Computed values

[optPBE-vdW] HfSe₂ [Pa3̄, no. 205]: unit cell volume = 291.2 Å³, number of formula units Z = 4
[DFT-r2SCAN] LaRhIn [P2₁/m, no. 11]: unit cell volume (Z = 6) = 418.0 Å³